Computed values

1. NaYIn$_2$I$_6$ (R3, no. 146): SevenNet-0 (machine-learned potential) shear modulus (VRH average) 4.24 GPa, Hill-averaged Young's modulus 11.43 GPa, stiffness matrix element C11 19.65 GPa, stiffness matrix element C12 12.20 GPa, stiffness matrix element C13 9.19 GPa, stiffness matrix element C33 14.77 GPa
2. CsKPdI$_4$ (Pmmm, no. 47): SevenNet-l3i5 (machine-learned potential) shear modulus (VRH average) 3.70 GPa, Hill-averaged Young's modulus 9.44 GPa, highest Γ-point phonon frequency of the simulation cell 171.2 1/cm, ν (Hill average) 0.277, polycrystalline P-wave velocity 1.780 km/s, polycrystalline transverse sound velocity 0.989 km/s
3. Mg$_2$TaN$_3$ (Cmc2$_1$, no. 36): DFT (r2SCAN) shear modulus (VRH average) 57.67 GPa, Hill-averaged Young's modulus 151.0 GPa, ν (Hill average) 0.310, polycrystalline P-wave velocity 6.052 km/s, polycrystalline transverse sound velocity 3.178 km/s
4. ordered Ta$_{0.5}$Nb$_{0.5}$Mo$_4$ (P4/m, no. 83), superlattice, 1/1 stacking: SevenNet-0 (machine-learned potential) shear modulus (VRH average) 33.79 GPa, Hill-averaged Young's modulus 96.67 GPa, ν (Hill average) 0.431, polycrystalline P-wave velocity 5.124 km/s, polycrystalline transverse sound velocity 1.789 km/s, θ$_D$^el 238.4 K
5. CoCrO$_3$ (R-3, no. 148): DFT-PBEsol shear modulus (VRH average) 125.8 GPa, Hill-averaged Young's modulus 324.7 GPa, ν (Hill average) 0.291, polycrystalline P-wave velocity 8.470 km/s, polycrystalline transverse sound velocity 4.600 km/s, θ$_D$^el 737.9 K
6. AuAg$_2$In (I4/mmm, no. 139): PET-OMAD-S (machine-learned potential) shear modulus (VRH average) 26.46 GPa, Hill-averaged Young's modulus 73.10 GPa, stiffness matrix element C11 127.2 GPa, stiffness matrix element C12 96.36 GPa, stiffness matrix element C13 84.81 GPa, stiffness matrix element C33 137.4 GPa
7. SrPdBr$_6$ (R-3, no. 148): PET-MAD-S 1.6+D3(BJ) (machine-learned potential) shear modulus (VRH average) 9.79 GPa, Hill-averaged Young's modulus 26.38 GPa, stiffness matrix element C11 44.36 GPa, stiffness matrix element C12 19.75 GPa, stiffness matrix element C13 22.02 GPa, stiffness matrix element C33 43.13 GPa
8. KU$_2$S$_6$ (Immm, no. 71): MACE-MPA-0 (machine-learned potential) shear modulus (VRH average) 22.49 GPa, Hill-averaged Young's modulus 57.06 GPa, ν (Hill average) 0.268, polycrystalline P-wave velocity 3.585 km/s, polycrystalline transverse sound velocity 2.017 km/s, θ$_D$^el 232.9 K
9. Mn$_4$GaSi$_3$ (R3, no. 146): SevenNet-l3i5 (machine-learned potential) shear modulus (VRH average) 69.43 GPa, Hill-averaged Young's modulus 179.6 GPa, stiffness matrix element C11 249.8 GPa, stiffness matrix element C12 103.3 GPa, stiffness matrix element C13 96.70 GPa, stiffness matrix element C33 215.1 GPa
10. Mn$_2$IrGe (P4/mmm, no. 123): PET-OMat-S (machine-learned potential) shear modulus (VRH average) 70.78 GPa, Hill-averaged Young's modulus 181.9 GPa, stiffness matrix element C11 194.0 GPa, stiffness matrix element C12 115.6 GPa, stiffness matrix element C13 100.0 GPa, stiffness matrix element C33 255.5 GPa
11. BiInCl$_6$ (R-3, no. 148): PET-OMat-S+D3(BJ) (machine-learned potential) shear modulus (VRH average) 15.17 GPa, Hill-averaged Young's modulus 38.54 GPa, stiffness matrix element C11 45.91 GPa, stiffness matrix element C12 14.54 GPa, stiffness matrix element C13 21.23 GPa, stiffness matrix element C33 46.20 GPa
12. Cd$_4$HgSe$_2$Te$_3$ (R3m, no. 160): Stillinger-Weber (force field) shear modulus (VRH average) 21.82 GPa, Hill-averaged Young's modulus 56.60 GPa, stiffness matrix element C11 77.67 GPa, stiffness matrix element C12 31.79 GPa, stiffness matrix element C13 29.44 GPa, stiffness matrix element C33 81.25 GPa
13. Na$_2$YAgIBr$_5$ (P1, no. 1): MACE-MPA-0 (machine-learned potential) shear modulus (VRH average) 4.47 GPa, Hill-averaged Young's modulus 11.83 GPa, highest Γ-point phonon frequency of the simulation cell 189.2 1/cm, ν (Hill average) 0.324, polycrystalline P-wave velocity 2.165 km/s, polycrystalline transverse sound velocity 1.106 km/s
14. MgZrIrIn (F-43m, no. 216): PET-OMat-S (machine-learned potential) shear modulus (VRH average) 52.30 GPa, Hill-averaged Young's modulus 138.2 GPa, stiffness matrix element C11 157.3 GPa, stiffness matrix element C12 114.4 GPa, stiffness matrix element C44 93.45 GPa, ν (Hill average) 0.321
15. Fr2NaH3 (I4/mmm): LDA+SOC shear modulus (VRH average) 11.09 GPa, Hill-averaged Young's modulus 26.31 GPa, stiffness matrix element C11 23.29 GPa, stiffness matrix element C12 9.00 GPa, stiffness matrix element C13 6.51 GPa
16. α-O, initial space group C2/m: optB86b-vdW shear modulus (VRH average) 2.39 GPa, Hill-averaged Young's modulus 6.31 GPa, highest spin moment of any atom 0.812 Bohr magnetons, ν (Hill average) 0.322